{"formula": "VInF3", "sg": "No. 12", "xc": "r2SCAN+U+rVV10", "net moment m per formula unit [μB]": 0.00}
{"formula": "vanadium diselenide", "sg": "No. 160", "xc": "HISS", "remark": "other calculations of this phase find no net moment", "net moment m per formula unit [μB]": 1.00}
{"formula": "InCd12Na", "sg": "No. 226", "xc": "DFT-PBEsol", "net moment m per formula unit [μB]": 0.00}
{"formula": "Rh5Sc2Sb", "sg": "No. 55", "xc": "DFT-r2SCAN", "net moment m per formula unit [μB]": 0.00}
{"formula": "AlNi4Mn", "sg": "No. 63", "xc": "DFT-r2SCAN", "net moment m per formula unit [μB]": 5.08}
{"formula": "Zn7Be24GeTe32", "sg": "P-43m", "xc": "r2SCANh", "net moment m per formula unit [μB]": 0.00}
{"formula": "Zr8Lu7N16", "sg": "No. 166", "xc": "DFT-r2SCAN", "net moment m per formula unit [μB]": 0.00}
{"formula": "tin(IV) selenide", "sg": "No. 164", "xc": "DFT-HSE06", "net moment m per formula unit [μB]": 0.00}
{"formula": "Sn2TlO2Br", "sg": "No. 63", "xc": "HSE06+D3", "net moment m per formula unit [μB]": 0.00}
{"formula": "Na2Hg2O2(O2)", "sg": "P-1", "xc": "DFT-r2SCAN", "net moment m per formula unit [μB]": 0.00}
{"formula": "In3VZr2", "sg": "No. 166", "xc": "AM05", "remark": "another spin order may be lower", "net moment m per formula unit [μB]": 0.87}
{"formula": "Ni8Pt2Co", "sg": "No. 12", "xc": "DFT (LDA)", "remark": "another spin order may be lower", "net moment m per formula unit [μB]": 7.02}
{"formula": "Ca2MnMoO6", "sg": "I4/m", "xc": "DFT-PBEsol", "remark": "doubtful; another spin order may be lower", "net moment m per formula unit [μB]": 1.71}
{"formula": "Cs2TiI6", "sg": "Fm-3m", "xc": "HSEsol", "net moment m per formula unit [μB]": 0.00}
{"formula": "SnAl2Si2O8", "sg": "No. 147", "xc": "DFT-r2SCAN", "net moment m per formula unit [μB]": 0.00}
{"formula": "SrBiO2Cl", "sg": "Cmmm", "xc": "DFT-r2SCAN", "net moment m per formula unit [μB]": 0.00}